Calculated properties

Compound & Symmetry & Functional & Result \\
\hline
ZnSnO3 & C2 & r²SCAN & unit cell volume 166.7 Å³; number of atoms in the cell 10; volume per atom 16.67 Å³ \\
orthorhombic intermetallic Ba7Au2In2 & Cmmm & r²SCAN & unit cell volume (Z = 2) 968.2 Å³; volume per atom 44.01 Å³ \\
Heusler InAu2Gd & - & r²SCAN & unit cell volume (16 atoms) 342.4 Å³; volume per atom 21.40 Å³ \\
trigonal SnSi7C8 & P3m1 & GFN1-xTB (tight binding) & volume of the conventional unit cell 184.4 Å³; number of formula units Z 1; volume per atom 11.52 Å³ \\
cubic Ba4As2Te & Fd-3m & r²SCAN & cell volume 2742 Å³; number of formula units Z 8 \\
hexagonal intermetallic HfZr2 & P6/mmm & DFT-LDA & cell volume 63.60 Å³; number of atoms in the cell 3 \\
W3CrPt8 & Pmmm & r²SCAN & unit cell volume 180.8 Å³; number of atoms in the cell 12 \\
orthorhombic intermetallic Ti6W3Ni2Pd & Immm & SevenNet-l3i5 (machine-learned potential) & unit-cell volume (Z = 2) 365.8 Å³ \\
Rb3Ir2H9 & P63/mmc & r²SCAN & unit cell volume (28 atoms) 458.9 Å³; volume per atom 16.39 Å³ \\
tetragonal manganese cadmium gallium carbide (Mn6CdGaC2) & P4/mmm & GGA-PBE & cell volume V (10 atoms) 117.6 Å³ \\
tetragonal intermetallic TiTa5W4 & P4/mmm & r²SCAN & cell volume (10 atoms) 169.7 Å³; volume per atom 16.97 Å³ \\
trigonal HfSSe & P3m1 & optB88-vdW & unit-cell volume (Z = 1) 71.98 Å³; volume per atom 23.99 Å³ \\